Simulation summary

We ran r2SCAN+rVV10 on RbKSiOSeS (P-1) and found that its average volume per atom is 26.2 Å³/atom.
When SrLaAuS3 (P2_1/m, no. 11) is calculated with r2SCAN+rVV10, the b-axis hole effective mass is 0.25 mₑ, the m_h* along a is 1.5 mₑ and the hole effective mass m_h* normal to the (001) plane is 15 mₑ.
When CaCd2Zn2Te5 (R3m) (-0.75% uniaxial strain along [0001]) is calculated with HSE06, the lowest optical phonon frequency at Γ (imaginary shown as negative) is 13.22 cm⁻¹.
We ran PBEsol on KMgAsCl6 (P312, no. 149) (cell parameters taken from KMgSbCl6) and found that its calculated band-gap energy is 3.51 eV.
When Ba4N2HI (R-3m) (+0.75% uniaxial strain along [0001]) is calculated with r2SCAN+rVV10, the calculated band-gap energy is 1.36 eV.
When LaCrPO6 (Cc) is calculated with r2SCAN+U (remark: the magnetic order is undecided), the largest atom-resolved magnetic moment is 1.69 μ_B, the spontaneous magnetization is 0.22 T and the energy of the lowest non-ferromagnetic order relative to the ferromagnetic state is 0.0 meV per magnetic atom.
When Mn2GeBr6 (P-31m, no. 162) is calculated with LDA (remark: without LO-TO splitting), the maximum zone-center phonon frequency (no LO-TO splitting) is 208 cm⁻¹.
We ran r2SCAN+rVV10 and r2SCAN on Sr2MgBi2 (Cmc21) and found that its position of the strongest infrared absorption band is 121 cm⁻¹, its IR intensity of the most intense mode is 189 km/mol, its IR intensity summed over all modes is 935 km/mol and its largest ω_LO among the polar modes is 248 cm⁻¹.
We ran r2SCAN on Ba2Pt6SnGe (C2/m, no. 12) and found that its main component V_zz of the EFG tensor at Ba is 3.50 ×10²¹ V/m², its EFG asymmetry (Ba) is 0.43, its magnitude of the Ba quadrupole coupling constant is 20.0 MHz, its highest nuclear quadrupole resonance frequency of barium is 10.3 MHz, its main component V_zz of the EFG tensor at Sn is -16.5 ×10²¹ V/m² and its EFG asymmetry (Sn) is 0.01.
We ran r2SCAN on GdRuO4 (C2/c, no. 15) (remark: without LO-TO splitting) and found that its maximum zone-center phonon frequency (no LO-TO splitting) is 754 cm⁻¹.
We ran r2SCAN on SmSbO4 (samarium orthoantimonate) (P2_1/c, no. 14) (remark: 4f levels left out) and found that its energy above hull (E_hull) is 0.0 meV/atom, its crystal density is 7.16 g/cc and its formation energy per atom including spin-orbit coupling is -2.581 eV per atom.
We ran r2SCAN+rVV10 on RbBaCl3 (R3c) and found that its calculated band-gap energy is 5.69 eV.
When VHf2NbC4 (C2/m, no. 12) is calculated with r2SCAN, the calculated band-gap energy is 0.00 eV.
When InGa2BP4 (Pm) (on the lattice of InGa2BAs4) is calculated with MACE-MPA-0 (machine-learned potential), the lowest optical phonon frequency at Γ (imaginary shown as negative) is 73.12 cm⁻¹.
When YScO2(O2) (Cm, no. 8) is calculated with an optimally tuned hybrid (PBE-based), the tuned SR EXX fraction is 32.5 % and the Wannier function spread (tuning orbital) is 2.12 Å².
We ran r2SCAN on NiInIO6 (P4_2nm, no. 102) and found that its splitting between the top valence band and the next same-spin band is 0.00 eV.
We ran r2SCAN on Ti6WRu5 (Immm, no. 71) and found that its reflectance (λ = 450 nm) is 60 %, its reflectance (λ = 550 nm) is 63 %, its reflectance (λ = 633 nm) is 61 % and its reflectance (λ = 650 nm) is 61 %.
When Y3TiCo8 (R3m, no. 160) is calculated with PBEsol, the net magnetization is 0.47 Bohr magnetons per atom.
When Ag6Zn2In (C2/c, no. 15) is calculated with r2SCAN, the In 5p orbital occupancy per atom is 2.7 and the E_F-referenced center of mass of the occupied In 5p partial DOS is -3.41 eV.
We ran r2SCAN+U on the Cu2CoSiO5(11-1) surface (C2/m, no. 12) (top layer a half-occupied layer of Cu, then Cu and O) and found that its surface formation energy is 1.17 J m-2.
We ran r2SCAN on Li4ReO5 (P-1) and found that its average volume per atom is 8.8 Å³/atom.
When Ta2Rh2GaSb (I-42d, no. 122) is calculated with r2SCAN, the optical permittivity ε_opt is 18.4, the lattice contribution to the permittivity ε_latt is 7.93, the real part of the refractive index is 4.29, the optical anisotropy Δn is 0.001, the R (below E_g) is 0.387 and the electronic contribution to the polarizability is 22.6 Å³ per formula unit.
We ran r2SCAN and r2SCAN+rVV10 on CaSn3S4 (Pm, no. 6) and found that its RI for light linearly polarised in the direction θ = 11° (from z), φ = 180° (from x) is 3.462, its RI for light linearly polarised in the direction θ = 79° (from z), φ = 0° (from x) is 3.686 and its refractive index n_b (E ∥ b) is 3.839.
When PdRe2O8 (C2/c, no. 15) is calculated with G0W0 with the Bethe-Salpeter equation (from r2SCAN), the calculated optical gap E_opt from G_0W_0 plus the Bethe-Salpeter equation is 1.89 eV, the G0W0-BSE energy of the first direct exciton is 1.89 eV and the binding energy of the lowest-lying singlet exciton with one-shot GW energies is 1.39 eV.
We ran r2SCAN+rVV10 on Ba3LaTe4 (Cmmm, no. 65) and found that its ε_2^inter(0.5 eV) is 0.70, its ε_2^inter(0.75 eV) is 1.0, its ε_2^inter(1 eV) is 1.3, its ε_2^inter(1.25 eV) is 1.3, its ε_2^inter(1.5 eV) is 0.47 and its ε_2^inter(2 eV) is 0.26.
When Pt3Au7 (C2/m, no. 12) is calculated with r2SCAN, the real part of the relative permittivity at 633 nm is -8.8 and the ε″(633 nm) is 17.
We ran r2SCAN+rVV10 on cristobalite-like germanium diselenide (I-42d, no. 122) and found that its dE_g/dP is -188 meV/GPa, its calculated band-gap deformation potential dE_g/d ln V is 3.86 eV, its calculated dE_g^dir/d ln V is 0.87 eV and its bulk modulus of elasticity is 20.5 GPa.
We ran r2SCAN on Gd2Zr2O7 (gadolinium zirconate) (C2/m, no. 12) (evaluated at temperature T = 300 K) and found that its median heat-carrier MFP is 34 nm, its median speed of heat-carrying phonons is 2.8 km/s and its median relaxation time τ of the heat carriers is 11 ps.
When melt-quenched amorphous SiLaOx (Si:La = 63:37) is calculated with r2SCAN+rVV10 (remark: a learned potential made the glass), the minimum thermal conductivity κ_min at 300 K from the Cahill model is 0.87 W m-1 K-1, the Cahill-Pohl lower limit to the thermal conductivity at high T is 0.96 W m-1 K-1, the longitudinal sound speed c_L is 4.90 km/s and the transverse acoustic velocity is 2.59 km/s.
We ran r2SCAN on Mg4Ga15Al (P4/mmm, no. 123) and found that its density of electronic states at ε_F is 0.36 per eV per atom.
When the La3GaSe6(111) surface (Cmc2_1, no. 36) is calculated with r2SCAN+rVV10, the surface formation energy is 0.68 J m-2.
We ran r2SCAN on Sr2ZrNbO6 (P4/mmm, no. 123) and found that its density of electronic states at ε_F is 0.13 per eV per atom.